First-principles data

- NaNbSTe (space group P2_1/m): r2SCAN meta-GGA atomic volume 22.4 Å³/atom
- RbTe (space group P-62m): r2SCAN meta-GGA atomic volume 48.3 Å³/atom